Computed values

Si$_{11}$As$_{4}$ [C2/m] by r2SCAN meta-GGA => ρ$_{calc}$ 3.08 g/cc, formation energy with respect to competing phases 30 meV per atom, atomization energy per atom 4.22 eV/atom
InGeTe$_{2}$ [P2$_{1}$/c] by r2SCAN+rVV10 => ρ$_{calc}$ 5.46 g/cc, formation energy with respect to competing phases 193 meV per atom, atomization energy per atom 3.02 eV/atom, electronic DOS g(E$_{F}$) 0.05 per eV per atom
Al$_{6}$O [P3m1] by r2SCAN+rVV10 => ρ$_{calc}$ 2.95 g/cc, formation energy with respect to competing phases 93 meV per atom, atomization energy per atom 4.33 eV/atom, electronic DOS g(E$_{F}$) 0.29 per eV per atom
GaRu$_{2}$La$_{2}$ [Cmce] by r2SCAN meta-GGA => ρ$_{calc}$ 8.31 g/cc